First-principles data

rhombohedral Sc4InGaC2 [R-3m] / PBEsol / formation energy per atom -0.59 eV atom⁻¹
monoclinic Pb2MnSbO8 [C2/m] / r²SCAN / formation energy per atom -1.35 eV atom⁻¹